Task: estimate the r2SCAN result for MgGa2HfO6 (R3).
Answer: volume 10 Å³ per atom

Q: What does r2SCAN give for Ir3RuCr4 (I4/mmm)?
A: The field gradient Vzz (Cr) is -0.88 ×10²¹ V/m², the field gradient's asymmetry (Cr) is 0.68, the quadrupole coupling size (Cr) is 3.17 MHz, the highest NQR line (Cr) is 1.71 MHz and the field gradient's asymmetry (Ru) is 0.00.

Q: What does r2SCAN+SOC give for In2Ba7Se6F8 (C2/m)?
A: The undoped Seebeck coefficient with scattering by density of states (900 K) is -945 μV/K.

Q: What does r2SCAN with HSE06 band edges give for a vacancy on the oxygen sublattice in SbO5As (P2_12_12_1) (Wyckoff position 4a (0.19, 0.02, 0.81))?
A: The zero phonon line (hole capture at charge -1) is 3.58 eV, the relaxation energy (hole capture at charge -1) is 0.80 eV, the mean phonon energy (hole capture at charge -1) is 71 meV, the classical barrier to nonradiative capture (hole capture at charge -1) is 2.42 eV, the emission peak if radiative (hole capture at charge -1) is 2.78 eV and the emission width at 300 K (hole capture at charge -1) is 0.60 eV.

Q: What does r2SCAN give for AgRu3Sc4 (P4/mmm)?
A: The states at the Fermi level per eV per atom of its element (Sc 3d) is 0.43, the states at the Fermi level per eV per atom of its element (Ru 4d) is 0.29 and the states at the Fermi level per eV per atom of its element (Ag 4d) is 0.055.

Task: estimate the PBEsol result for eta-Hf3N2.
Answer: net moment 0.0 μB per atom

Task: estimate the r2SCAN+U and HSE06 result for BaMn(AsO4)2 (C2/m).
Answer: electronic permittivity 3.66, ionic permittivity 7.64, refractive index 1.91, birefringence 0.115, reflectance below the gap 0.098 and electronic polarisability 18.8 Å³ per formula unit

Q: What does LAK give for RbLiSeO4 (F-43m)?
A: The theoretical smallest direct gap is 4.520 eV.

Q: What does HSE06 give for GaNH3F3 (Aem2)?
A: The electronic permittivity is 2.23, the refractive index is 1.49, the birefringence is 0.008, the reflectance below the gap is 0.039 and the electronic polarisability is 4.87 Å³ per formula unit.

Q: What does HSE06+SOC give for conduction electrons in MgBiTeO6 (P-31c)?
A: The Seebeck coefficient at 900 K (doping 1e+18 per cm³) is 9 μV/K, the Seebeck coefficient at 900 K (doping 1e+19 per cm³) is 9 μV/K, the Seebeck coefficient at 900 K (doping 1e+20 per cm³) is 9 μV/K and the Seebeck coefficient at 900 K (doping 1e+21 per cm³) is 4 μV/K.

Q: What does r2SCAN give for ordered In0.8Ga0.2 (P4/nbm)?
A: The states at the Fermi level per eV per atom of its element (In 5s) is 0.13, the states at the Fermi level per eV per atom of its element (In 5p) is 0.37, the states at the Fermi level per eV per atom of its element (Ga 4s) is 0.081 and the states at the Fermi level per eV per atom of its element (Ga 4p) is 0.35.

Task: estimate the r2SCAN result for GaPd2La2 (Immm).
Answer: width of hyperbolic range 0.00 eV and mean interband ε2 from 800 to 2500 nm 34

Task: estimate the r2SCAN+rVV10 result for SrNiSb (P63/mmc).
Answer: states at the Fermi level 0.71 per eV per atom

Q: What does r2SCAN+SOC give for ZnBiAgO4 (Imma) (remark: The undoped crystal's own electrons and holes change the coefficient by 10 μV/K or more up to 10²¹ per cm³ at 300 K, up to 10²¹ at 600 K and up to 10²¹ at 900 K, and the second set's often at heavier doping and lower temperature too. Those values, of which some even have their sign reversed, hang on the overlap, and on giving electrons and holes the same relaxation time. r2SCAN can close a real gap. HSE06 gives these bands a gap of 0.37 eV; The holes are so heavy that they may hop rather than move in bands, which the calculation assumes)?
A: The undoped conductivity over relaxation time (c, 300 K) is 7.3 ×10¹⁸ per Ω m s, the undoped conductivity over relaxation time (c, 600 K) is 13 ×10¹⁸ per Ω m s and the undoped conductivity over relaxation time (c, 900 K) is 19 ×10¹⁸ per Ω m s.

Task: estimate the r2SCAN+rVV10 result for Ba5Sb2OSe (P4/mmm).
Answer: bulk modulus 38 GPa

Q: What does HSE06 give for gallium incorporated on the aluminum site in non-crystalline Al42.86N14.29O42.86 (remark: this method failed its lab check in oxides; a learned potential made the glass; often metastable)?
A: The standard deviation over sites of the transition level above valence band (0/-1) is 0.44 eV.